formula & symmetry & system & method & remark & result \\
\hline
tetragonal LiLaBi$_{2}$ & P4/nmm, tetragonal & - & r²SCAN+rVV10 & - & formation enthalpy -0.90 eV atom⁻¹ \\
tetragonal Ni$_{4}$Cu & I4/m, tetragonal & - & DFT (r2SCAN) & - & ρλ product along the least favorable axis 9.11 ×10⁻¹⁶ Ω m²; transport spin polarisation 75 % \\
SrMgZn2HF7 & Amm2 & - & DFT (r2SCAN) & - & harmonic mean of the directional hole effective masses 1.742 m_e; maximum zone-centre vibrational frequency of the computational cell 1299 cm-1 \\
tetragonal RhZn$_{2}$In & I4/mmm, tetragonal & - & DFT (r2SCAN) & - & indium 5p occupation number per atom 2.7; E$_{F}$-referenced center of mass of the occupied In 5p partial DOS -4.22 eV \\
triclinic Cu$_{2}$Fe$_{3}$Sn(PO$_{4}$)$_{6}$ & P1, triclinic & - & hybrid DFT (HSE06) & - & theoretical VBM–CBM gap 0.21 eV \\
tetragonal Zr$_{4}$AgZn$_{3}$ & P4/mmm, tetragonal & - & DFT (r2SCAN) & - & CIE L* 78; a* (CIELAB colour) 1; CIELAB b* 2; chroma in the CIE L*a*b* colour space 2 \\
cubic MgRhSb & F$\bar{4}$3m, cubic & In-for-Mg substitution (In$_{\mathrm{Mg}}$), substitution level 1/8 & DFT (PBEsol) & - & average DOS within approximately ±0.4 eV of the Fermi level 0.573 states/eV per atom \\
beta-tin & I4$_{1}$/amd, tetragonal & uniaxially strained by +0.5% along [100] & SevenNet-l3i5 (machine-learned potential) & - & min. optical phonon freq. at Γ (imag. as negative) 43.62 cm-1 \\
HfZrV10 & C2/m & +1.6% biaxial strain in the (001) plane & hybrid DFT (HSE06) & - & volume per atom 14.9 Å³ per atom \\
K2B12H12 & Fm-3 & - & r²SCAN shifted to the HSE06 gap & - & refractive index in the long-wavelength limit 1.70; ε$_{∞}$ 2.88; n(589 nm) 1.72; V$_{d}$ 42; direct absorption edge (α = 1 μm⁻¹) 7.40 eV; theoretical E$_{onset}$ − E$_{g}$ 0.58 eV \\
antiperovskite Sc$_{3}$AlN & - & neutral N-site vacancy (V$_{\mathrm{N}}$), N-rich chemical potentials & DFT (r2SCAN) & - & formation energy 5.35 eV \\
rhombohedral Zn$_{14}$MgSi$_{13}$O$_{42}$ & R3, rhombohedral & - & r²SCAN+D3(BJ) & - & maximum atom-resolved spin moment 0.138 Bohr magnetons \\
triclinic C$_{10}$H$_{14}$N$_{4}$NiO$_{10}$ & P$\bar{1}$, triclinic & - & hybrid DFT (HSE06) & doubtful & electron band mass 6.26 m_e \\
orthorhombic Ba$_{5}$CaSr$_{3}$Mg$_{3}$ & Cmm2, orthorhombic & - & DFT (PBEsol) & - & volume per atom 45.8 Å³ per atom \\
monoclinic Ca$_{2}$SnBi$_{6}$ & C2/m, monoclinic & - & r²SCAN+rVV10 & - & theoretical VBM–CBM gap 0.00 eV \\
orthorhombic CaAlO(BO$_{3}$) & Ccc2, orthorhombic & B-on-Al antisite (B$_{\mathrm{Al}}$) & r²SCAN with HSE06 band edges & - & ZPL position for electron capture by a center of charge +1 5.19 eV; lattice reorganization energy λ (e⁻ capture, initial q = +1) 1.40 eV; mean energy of the phonons coupled to electron capture by a center of charge +1 95 meV; lower bound on the HR factor for electron capture at charge +1 14.7; classical barrier for nonradiative electron capture in the +1 charge state 2.55 eV; emission peak energy for radiative electron capture in charge state +1 3.78 eV \\